Fe5Ge in P-3m1, (11-20) biaxial strain, ε = -1%; PBEsol; strain perpendicular to the (11-20) plane: 0.723 %
S in P3221, +4.5% biaxial strain in the (11-20) plane; HSE06+D3; strain perpendicular to the (11-20) plane: -2.470 %